- film of I-42d CuAlS2(110) on P-4m2 Si3Ge(112) [diamond structure (110)]: r²SCAN+rVV10 (remark: not checked against measurements) valence band discontinuity ΔE_v (positive if higher in CuAlS2) -0.91 eV, conduction band discontinuity ΔE_c (positive if higher in CuAlS2) 0.88 eV
- film of Pnma LaAsTe(001) on R-3m RbErS2(10-11), coincidence cell 3: r²SCAN+rVV10 with HSE06 band edges (remark: 4f levels left out) valence band discontinuity ΔE_v (positive if higher in LaAsTe) 1.25 eV, conduction band discontinuity ΔE_c (positive if higher in LaAsTe) -1.46 eV
- film of F-43m GaN(111)A on Pbam Ca2SnO4(010): r²SCAN+rVV10 with HSE06 band edges valence band discontinuity ΔE_v (positive if higher in GaN) 1.13 eV, conduction band discontinuity ΔE_c (positive if higher in GaN) -0.34 eV
- film of R-3m SmSI(0001) on P6_3mc AlN(10-10): r²SCAN+rVV10 with HSE06 band edges (remark: 4f levels left out) valence band discontinuity ΔE_v (positive if higher in SmSI) -0.178 eV, conduction band discontinuity ΔE_c (positive if higher in SmSI) -2.65 eV
- film of I4/mmm Ca2ZnN2(001) on P2_1/c TaON(100): r²SCAN+rVV10 with HSE06 band edges valence band discontinuity ΔE_v (positive if higher in Ca2ZnN2) 2.24 eV, conduction band discontinuity ΔE_c (positive if higher in Ca2ZnN2) 0.761 eV
- R-3m RbSmS2(0001) on R-3m Sb2Te3(0001): r²SCAN+rVV10 with HSE06 band edges (remark: 4f levels left out) valence band discontinuity ΔE_v (positive if higher in RbSmS2) 0.234 eV, conduction band discontinuity ΔE_c (positive if higher in RbSmS2) 3.11 eV
- film of Fm-3m CaS(100) on Pnma Sb2S3(100): r²SCAN+rVV10 with HSE06 band edges valence band discontinuity ΔE_v (positive if higher in CaS) 0.267 eV, conduction band discontinuity ΔE_c (positive if higher in CaS) 1.88 eV
- P-6m2 GaSe(0001) on R-3m MgAl2Se4(0001): r²SCAN+rVV10 with HSE06 band edges valence band discontinuity ΔE_v (positive if higher in GaSe) -0.0679 eV, conduction band discontinuity ΔE_c (positive if higher in GaSe) -0.246 eV